Calculated properties

[HSE] ZrRhNaO4 (Imma, orthorhombic), H_i: (+/0) defect level above the top of the valence band = 1.89 eV, (+/0) defect level below the bottom of the conduction band = 1.19 eV, (0/-) defect level above the top of the valence band = 2.22 eV, (0/-) defect level below the bottom of the conduction band = 0.86 eV
[r2SCAN with HSE06 band edges] ZnSeO3 (Pnma, orthorhombic), C_O, 8d: 0.19, 0.08, 0.37 (remark: further charges may be stable): (4+/2+) defect level above the top of the valence band = 1.54 eV, (4+/2+) defect level below the bottom of the conduction band = 3.64 eV, (2+/0) defect level above the top of the valence band = 2.18 eV, (2+/0) defect level below the bottom of the conduction band = 3.00 eV, (0/-) defect level above the top of the valence band = 2.27 eV, (0/-) defect level below the bottom of the conduction band = 2.90 eV
[DD-RSH-CAM] PbTi2O6 (C2/m), Nb on Ti's site: (+/0) defect level above the top of the valence band = 2.83 eV, (+/0) defect level below the bottom of the conduction band = 0.00 eV
[HSE] trigonal Te (P3121), interstitial H: (+/0) defect level above the top of the valence band = 0.56 eV, (0/-) defect level above the top of the valence band = 0.61 eV
[r2SCAN+rVV10 with HSE06 band edges] GaAgSiSe4 (I-4, tetragonal), Ag_Ga (remark: further charges may be stable): (-/2-) defect level above the top of the valence band = 1.27 eV, (-/2-) defect level below the bottom of the conduction band = 1.38 eV
[HSE] a-Al2MgO4, Cu_i, avg. over sites (remark: this method failed its lab check; a learned potential made the glass): (2+/+) defect level above the top of the valence band = 1.79 eV, (2+/+) defect level below the bottom of the conduction band = 3.38 eV, (+/0) defect level above the top of the valence band = 4.55 eV, (+/0) defect level below the bottom of the conduction band = 0.62 eV, (0/-) defect level above the top of the valence band = 4.12 eV, (0/-) defect level below the bottom of the conduction band = 1.06 eV
[r²SCAN] monoclinic ZrO2, (Ca_Zr–Sr_Zr) defect complex (remark: the host may rearrange around Ca_Zr–Sr_Zr(-2)): (2-/4-) defect level above the top of the valence band = 1.32 eV
[r2SCAN+rVV10 with HSE06 band edges] α-SnO, N_O: (0/-) defect level above the top of the valence band = 0.11 eV, (0/-) defect level below the bottom of the conduction band = 0.16 eV
[r2SCAN+rVV10 with HSE06 band edges] CaGa2Se4 (I422), Se on Ga's site (remark: further charges may be stable): (3+/2+) defect level above the top of the valence band = 0.02 eV, (3+/2+) defect level below the bottom of the conduction band = 2.61 eV, (2+/+) defect level above the top of the valence band = 0.03 eV, (2+/+) defect level below the bottom of the conduction band = 2.59 eV, (0/-) defect level above the top of the valence band = 1.45 eV, (0/-) defect level below the bottom of the conduction band = 1.18 eV
[HSE] MgBe2Te3 (Cc), Ni on Mg's site: (0/-) defect level above the top of the valence band = 1.30 eV, (0/-) defect level below the bottom of the conduction band = 1.46 eV
[HSE] rock salt MgO, Au_i (remark: further charges may be stable): (0/-) defect level above the top of the valence band = 5.42 eV, (0/-) defect level below the bottom of the conduction band = 1.13 eV
[HSE] Ga2CuAgO4 (P-6m2, hexagonal), V_O, at (x, y, z) = (0, 0, 0.18), Wyckoff 2g (remark: further charges may be stable): (+/0) defect level above the top of the valence band = 0.43 eV, (+/0) defect level below the bottom of the conduction band = 1.21 eV
[r²SCAN] ordered Hf0.5Zr0.5O2 (Pc, monoclinic), (Ga_Hf–Ti_Hf) defect complex, ordered alloy (remark: the host may rearrange around Ga_Hf–Ti_Hf(+1); the host may rearrange around Ga_Hf–Ti_Hf(+2)): (2+/+) defect level above the top of the valence band = -0.25 eV
[r2SCAN+rVV10 with HSE06 band edges] MgHg3Te4 (P-43m), interstitial H: (+/0) defect level above the top of the valence band = 0.76 eV, (+/0) defect level below the bottom of the conduction band = 0.00 eV
[HSE] orthorhombic CdCu2GeS4, V_Cu: (0/-) defect level above the top of the valence band = 0.09 eV, (0/-) defect level below the bottom of the conduction band = 1.59 eV
[HSE] SrSnP2O8 (C2/c, monoclinic), N_O, 8f site at (0.16, 0.46, 0.4): (+/0) defect level above the top of the valence band = 0.57 eV, (+/0) defect level below the bottom of the conduction band = 5.26 eV, (0/-) defect level above the top of the valence band = 2.65 eV, (0/-) defect level below the bottom of the conduction band = 3.17 eV
[r2SCAN with HSE06 band edges] Sr2Zr3O8 (C2/m), Ni on Zr's site, site 4h at 0 0.26 0.5 (remark: further charges may be stable): (-/2-) defect level above the top of the valence band = 2.54 eV, (-/2-) defect level below the bottom of the conduction band = 2.97 eV, (2-/3-) defect level above the top of the valence band = 5.05 eV, (2-/3-) defect level below the bottom of the conduction band = 0.46 eV, (3-/4-) defect level above the top of the valence band = 5.47 eV
[PBE0] alpha-Al2O3 (R-3c, rhombohedral), (F_O–Ge_Al) defect complex: (2+/0) defect level above the top of the valence band = 4.99 eV
[DD-RSH-CAM] ordered CdTe0.25Se0.75 (Pmm2, orthorhombic), H_i: (+/-) defect level above the top of the valence band = 1.58 eV, (+/-) defect level below the bottom of the conduction band = 0.12 eV
[r2SCAN with HSE06 band edges] monoclinic Ti2La2O7, N_O, Wyckoff position 2a (0.27, 0.66, 0.59): (3+/2+) defect level above the top of the valence band = 1.46 eV, (3+/2+) defect level below the bottom of the conduction band = 3.03 eV
[r2SCAN+rVV10 with HSE06 band edges] InHgAsSe (R3m, rhombohedral), Hg_In: (0/-) defect level above the top of the valence band = 0.02 eV, (0/-) defect level below the bottom of the conduction band = 0.18 eV
[HSE] WY6O12 (R-3, rhombohedral), Y_i (remark: further charges may be stable): (3+/2+) defect level above the top of the valence band = 2.84 eV, (3+/2+) defect level below the bottom of the conduction band = 1.69 eV, (2+/+) defect level above the top of the valence band = 3.64 eV, (2+/+) defect level below the bottom of the conduction band = 0.89 eV
[HSE] BiSiTe3 (R-3, rhombohedral), V_Si: (2-/3-) defect level above the top of the valence band = 1.12 eV, (2-/3-) defect level below the bottom of the conduction band = 0.12 eV
[r2SCAN+rVV10 with HSE06 band edges] Al2Mg2Se5 (P-3m1, trigonal), V_Mg: (-/2-) defect level above the top of the valence band = 1.10 eV, (-/2-) defect level below the bottom of the conduction band = 1.03 eV
[r2SCAN with HSE06 band edges] LaV3O9 (P21/m), Mo on V's site, site 4f at 0.44 0.57 0.3: (+/0) defect level above the top of the valence band = 3.22 eV, (+/0) defect level below the bottom of the conduction band = 0.99 eV
[HSE] ZnAlPSe (R3m), Al vacancy: (-/2-) defect level above the top of the valence band = 1.40 eV, (-/2-) defect level below the bottom of the conduction band = 1.51 eV, (2-/3-) defect level above the top of the valence band = 1.88 eV, (2-/3-) defect level below the bottom of the conduction band = 1.03 eV
[r2SCAN with HSE06 band edges] BaGeTeO6 (P312), Ba vacancy: (4+/3+) defect level above the top of the valence band = 0.67 eV, (4+/3+) defect level below the bottom of the conduction band = 4.36 eV, (-/2-) defect level above the top of the valence band = 1.94 eV, (-/2-) defect level below the bottom of the conduction band = 3.08 eV
[r2SCAN+rVV10 with HSE06 band edges] Sr4SbAsO (I4mm, tetragonal), Se_As (remark: further charges may be stable): (+/0) defect level above the top of the valence band = 1.73 eV, (+/0) defect level below the bottom of the conduction band = 0.01 eV
[HSE] YLiKF5 (P2_1/c, monoclinic), Zr_Y: (+/0) defect level above the top of the valence band = 7.26 eV, (+/0) defect level below the bottom of the conduction band = 2.30 eV, (0/-) defect level above the top of the valence band = 9.53 eV, (0/-) defect level below the bottom of the conduction band = 0.03 eV
[HSE] 4H-SiC, (Cl_C–V_C) defect complex (remark: Cl_C–v_C(+4) may not be converged): (4+/3+) defect level above the top of the valence band = 0.04 eV, (4+/3+) defect level below the bottom of the conduction band = 3.10 eV
[r2SCAN with HSE06 band edges] Ag5YSr2S6 (C2/m, monoclinic), Sr_Y: (0/-) defect level above the top of the valence band = 0.06 eV, (0/-) defect level below the bottom of the conduction band = 2.23 eV
[r2SCAN+rVV10 with HSE06 band edges] BaSb2Se4 (P2_1/c, monoclinic), V_Se, 4e Wyckoff site, (x, y, z) = (0.23, 0.16, 0.57) (remark: further charges may be stable): (2+/+) defect level above the top of the valence band = 0.59 eV, (2+/+) defect level below the bottom of the conduction band = 1.05 eV, (+/0) defect level above the top of the valence band = 0.66 eV, (+/0) defect level below the bottom of the conduction band = 0.99 eV